Al substituting for Ga (Al_Ga) (site 1 of 3) in Ca₂IrPd₃Ga₄ (space group C222, no. 21) (1 in 12) was studied in hybrid DFT (HSE06), where its substitution energy E_sub equals -0.18 eV.

AlSBr (space group C2/m) was studied in r²SCAN+rVV10, where its unsigned quadrupole coupling constant (QCC) of S equals 6.39 MHz, its maximum sulfur nuclear quadrupole resonance (NQR) frequency equals 3.62 MHz, its V_zz at the Br nucleus equals 31.6 ×10²¹ V/m², its quadrupole asymmetry parameter for bromine equals 0.20, its unsigned quadrupole coupling constant (QCC) of Br equals 236 MHz and its maximum bromine nuclear quadrupole resonance (NQR) frequency equals 119 MHz.

Within DFT (LDA), HfZrSn2O8 (space group Immm) is found to have a hole eff. mass (directional harmonic avg.) of 1.659 m0.

Within DFT (r2SCAN), a (101̄2)-oriented Ti₃C₂N surface (space group P3̄m1, no. 164) is found to have a work function φ of 3.68 eV.

La2MnFeO6 (space group C2/m) was studied in r²SCAN+U shifted to the HSE06 gap, where its refractive index n for 589 nm light polarised at 59° to the c axis equals 2.35, its refractive index n_b at 589 nm equals 2.37 and its RI at 589 nm (vibration direction 26° from a) equals 2.46.

Tl3Ce3NpS8 (space group R-3m) was studied in r²SCAN+rVV10, where its V_zz at the Tl nucleus equals -6.34 ×10²¹ V/m² and its quadrupole asymmetry parameter for thallium equals 0.02.

Within DFT (r2SCAN), BaMg2Ga2 (space group I4/mmm) is found to have a CIELAB lightness of 79, a CIELAB a* (+ red, − green) of 0.00, a CIELAB b* (+ yellow, − blue) of 6 and a chroma (C*_ab) of 6.

Cs₃Rb₃Cl₂Br₄ (space group C2, no. 5) was studied in DFT (LDA) (remark: doubtful: it includes the strain energy of another functional's geometry), where its mixing energy relative to Cs₃ClBr₂ and Rb₃ClBr₂ in the Immm structure equals 4.121 meV/atom.

Within DFT (r2SCAN), NdCo₂Ge₂ (space group I4/mmm, no. 139) is found to have an absorption cross section per unit volume of a small sphere in water from 400 to 700 nm of 17 μm²/μm³ and an absorption cross section per unit volume of a small sphere in water from 700 to 1350 nm of 7.9 μm²/μm³.

Within DFT (r2SCAN), ordered PdSn₀.₅Si₀.₅ (space group Pmc2₁, no. 26) is found to have an atomic volume of 17.3 A^3/atom.

Within r²SCAN+rVV10, LiEuBr4 (space group I41/a) is found to have a Eu 5d orbital occupancy per atom of 1.6, a Eu 4f orbital occupancy per atom of 6.4, an occupied Eu 4f band centre relative to E_F of -0.96 eV, a Br 4p orbital occupancy per atom of 5.4 and an occupied Br 4p band centre relative to E_F of -1.59 eV.

La substituting for Ba (La_Ba) in BaTi₂O₅ (space group Pnma, no. 62) was studied in r²SCAN with HSE06 band edges (remark: further charges may be stable), where its ZPL energy for hole capture by the 0 charge state equals 3.99 eV, its E_rel (h⁺ capture at q = 0) equals 0.75 eV, its mean phonon energy ħω for hole capture at q = 0 equals 79 meV, its lower-bound estimate of the Huang–Rhys parameter S for hole trapping in charge state 0 equals 9.5, its classical barrier for nonradiative hole capture in charge state 0 equals 3.49 eV and its peak photon energy emitted if hole capture by the 0 charge state is radiative equals 3.24 eV.

Within HSE06+SOC, electrons in L12 ScAl3 (space group Pm-3m) is found to have an absolute Seebeck coefficient S(T = 600 K) at doping level N = 1e+18 cm⁻³ of 2 μV/K, an absolute Seebeck coefficient S(T = 600 K) at doping level N = 1e+19 cm⁻³ of 2 μV/K, an absolute Seebeck coefficient S(T = 600 K) at doping level N = 1e+20 cm⁻³ of 2 μV/K and an absolute Seebeck coefficient S(T = 600 K) at doping level N = 1e+21 cm⁻³ of 3 μV/K.

a TiO₂(112) (I4₁/amd)/rhombohedral La₄Ti₃O₁₂(101̄4) stack, coincidence cell 2 was studied in r²SCAN+rVV10 with HSE06 band edges, where its valence band offset of TiO₂ with respect to La₄Ti₃O₁₂ equals -0.845 eV and its conduction band offset of TiO₂ with respect to La₄Ti₃O₁₂ equals -1.75 eV.

Within r²SCAN+SOC, a neutral Y-site vacancy (V_Y) (next to 12 Ir, 1 Y and 3 Zr) in Y₃ZrIr₈ (space group Cm, no. 8) (36-atom cell) (remark: doubtful: the average over energy may be far from the value at the Fermi level itself, and can even change the other way) is found to have an electronic DOS in a window of about ±0.4 eV centered on the Fermi energy of 0.777 states/eV per atom.

Bi₆Zn₂Ru₈O₂₇ (space group C2, no. 5) was studied in DFT (r2SCAN), where its modulus of elasticity in shear equals 75 GPa and its Young's modulus E equals 190 GPa.

AgZnNi2F8 (space group C2/m) was studied in r²SCAN+U, where its mean Bader basin volume V_Bader of Ag equals 14.7 Å³, its mean Bader basin volume V_Bader of Zn equals 8.5 Å³, its mean Bader basin volume V_Bader of Ni equals 9.1 Å³ and its mean Bader basin volume V_Bader of F equals 13.0 Å³.

Ba₂HoInSe₅ (space group Cmc2₁, no. 36) was studied in r²SCAN+rVV10 and r²SCAN, where its highest longitudinal piezoelectric constant e equals 0.21 C/m², its largest longitudinal piezoelectric modulus d equals 4.3 pC/N, its maximum shear piezoelectric charge constant equals 6.7 pC/N, its hydrostatic piezoelectric strain coefficient (magnitude) equals 3.7 pC/N, its largest longitudinal open-circuit electric field per unit uniaxial stress equals 37.6 mV m/N and its largest squared electromechanical coupling coefficient for thickness vibration equals 0.6 %.

Within DFT (r2SCAN), LaAuInGa₂ (space group Imm2, no. 44) is found to have a DOS(E_F) of 0.26 per eV per atom.

Within r²SCAN+rVV10, PbZrCl6 (space group C2/m) is found to have a calculated energy band gap of 3.36 eV.

Fr₃Cs₃H₂F₄ (space group C2/m, no. 12) was studied in DFT-PBEsol, where its bulk modulus B equals 18 GPa.

NaZnInCl₄ (space group P2₁/m, no. 11) was studied in r²SCAN+rVV10, where its hull distance equals 26 meV/atom, its E_coh equals 3.02 eV atom⁻¹ and its density equals 3.18 g/cc.

Within r²SCAN+rVV10, a-Al₀.₈₂Si₀.₁₂Hf₀.₀₆OxNy (N/(N+O) = 0.5) (remark: a learned potential made the glass; this method failed its lab check; its conductivities tend to be low) is found to have an Allen-Feldman thermal conductivity at room temperature of 1.30 W/m·K and a heat diffusivity at room temperature of 0.555 mm²/s.

Ni(C₂H₈N₂)(C₂O₄) (space group C2/m, no. 12) was studied in r²SCAN+rVV10, where its C11 equals 137 GPa, its C12 equals 2.6 GPa, its C13 equals 39.5 GPa, its C22 equals 56.4 GPa, its C23 equals 17.6 GPa and its C33 equals 106 GPa.